The (110) surface of TaZn2Ga (P4/mmm) was studied in DFT (r2SCAN), where its surface energy equals 1.87 J/m².
Within DFT (r2SCAN), a (10-10)-oriented Nd10In3Te3 surface (P-62m) is found to have a surface energy of 0.82 J/m².
Within DFT (r2SCAN), a (100)-oriented ThIr2Si2 surface (P4/nmm) (ThIr2Si2 termination above ThIr2Si2) is found to have a surface energy of 1.81 J/m².
a (001)-oriented Pr5GeSi2 surface (I4/mcm) (half a layer of Ge termination above 2 Pr) was studied in DFT (r2SCAN), where its surface energy equals 0.87 J/m².
a (11-21)-oriented Co3Be4B2 surface (P-62m) (spin polarization neglected) was studied in DFT (r2SCAN), where its surface energy equals 2.17 J/m².